- orthorhombic CaBi₂TeO₈ [Cmmm]: DFT-r2SCAN magnitude of the Bi quadrupole coupling constant 203 MHz, highest nuclear quadrupole resonance frequency of bismuth 33.9 MHz, electric field gradient V_zz at Te 6.28 ×10²¹ V/m², (V_xx − V_yy)/V_zz at the Te site 0.36
- Ag1 As3 Rb2 Se6 [No. 14], silver-site praseodymium: DFT-HSE06 (remark: further charges may be stable; 4f levels left out) (2+/0) defect level above the top of the valence band 0.65 eV, (2+/0) defect level below the bottom of the conduction band 1.49 eV
- cubic SrZrO3 [Pm-3m]: PBE0 (remark: without LO-TO splitting) ω_max(Γ) 565 cm-1
- β-gallia-structured Al₂O₃(100) covered by Sb(0001): r2SCAN+rVV10 with HSE06 band edges electron injection barrier 3.09 eV
- hexagonal La₃CuAg₂In₃ [P-62m]: DFT-r2SCAN La 5d projected DOS at the Fermi level (states/eV per La atom) 0.96, La 4f projected DOS at the Fermi level (states/eV per La atom) 0.080, Cu 3d projected DOS at the Fermi level (states/eV per Cu atom) 0.053, Ag 4d projected DOS at the Fermi level (states/eV per Ag atom) 0.052, In 5s projected DOS at the Fermi level (states/eV per In atom) 0.028, In 5p projected DOS at the Fermi level (states/eV per In atom) 0.47
- orthorhombic VWB₄ [Pmma], 2 + 2 superlattice: DFT-HSE06 near-Fermi-level density of states (DOS, window half-width ≈ 0.4 eV) 0.318 states/eV per atom
- BaMg2Sb2 [P-3m1]: AFQMC on cohesion (with the RPA's size correction) cohesive energy from auxiliary-field quantum Monte Carlo 3.11 eV per atom, correlation share of E_coh 43 %
- AgGa2S3Br [Cm]: DFT-r2SCAN average nearest-neighbor distance at the 2-coordinate Br site 2.560 Å
- tetragonal BaSr₂AlO₄F [I4/mcm]: DFT-r2SCAN computed rate of change of the minimum vertical gap with the natural logarithm of volume -2.96 eV, modulus of hydrostatic compression 99.2 GPa
- orthorhombic Re₅RuN₂ [Pmm2], rich: N: DFT-r2SCAN surface energy γ of the lowest-energy face in its most stable termination at the nitrogen-rich limit 1.03 J/m^2, Φ (lowest-energy face, lowest-energy termination, N-rich limit) 6.34 eV
- tetragonal CuSnBi [I4mm]: N12-SX near-Fermi-level density of states (DOS, window half-width ≈ 0.2 eV) 0.321 states/eV per atom
- rhombohedral ordered In₀.₂₅Al₀.₇₅P₀.₂₅Sb₀.₇₅ [R3m]: PET-MAD-S 1.6 (machine-learned potential) lowest zone-centre optic mode frequency (negative when imaginary) 37.89 cm-1
- orthorhombic SrAu₂Al [Pnma]: DFT-r2SCAN density of states at the Fermi level 0.39 per eV per atom
- orthorhombic MgNb₂O₄ [Pbcm], conduction-band electrons: r2SCAN + spin-orbit coupling Seebeck coefficient α for a doping density of 1e+18/cm³ at 600 K -723 μV/K, Seebeck coefficient α for a doping density of 1e+19/cm³ at 600 K -525 μV/K, Seebeck coefficient α for a doping density of 1e+20/cm³ at 600 K -328 μV/K, Seebeck coefficient α for a doping density of 1e+21/cm³ at 600 K -143 μV/K
- V3Ru5 [Pbam]: DFT (LDA) computed band-gap energy 0.0 eV
- monoclinic ScTi₅N₄ [C2/m]: DFT-r2SCAN stiffness coefficient c11 417 GPa, stiffness coefficient c12 103 GPa, stiffness coefficient c13 122 GPa, stiffness coefficient c22 433 GPa, stiffness coefficient c23 92.5 GPa, stiffness coefficient c33 366 GPa